Simulation summary

KHI2 in R-3m, no. 166 by PBEsol => hole mass (harmonic mean over directions) 1.048 m_e, elastic constant C11 8.02 GPa, elastic constant C12 6.64 GPa, elastic constant C13 7.78 GPa, elastic constant C33 17.77 GPa
CrB-type PrNi by r2SCAN => elastic constant (C11) 87.4 GPa, elastic constant (C12) 49.2 GPa, elastic constant (C13) 54.1 GPa, elastic constant (C22) 64.8 GPa, elastic constant (C23) 63.3 GPa, elastic constant (C33) 91.2 GPa
Sr2NpS4 in Pbam, no. 55 by HSE06 => calculated least direct gap 2.53 eV
LaAlTe2 in Pm, no. 6 by r2SCAN + spin-orbit coupling (remark: The undoped crystal's own electrons and holes change the coefficient by 10 μV/K or more up to 10¹⁸ per cm³ at 600 K and up to 10¹⁹ at 900 K, and the second set's often at heavier doping and lower temperature too. Those values hang on the gap, and on giving electrons and holes the same relaxation time. r2SCAN usually makes a gap too narrow. HSE06 gives these bands a gap of 0.56 eV) => undoped Seebeck coefficient with scattering by density of states (300 K) 700 μV/K, undoped Seebeck coefficient with scattering by density of states (600 K) 354 μV/K, undoped Seebeck coefficient with scattering by density of states (900 K) 238 μV/K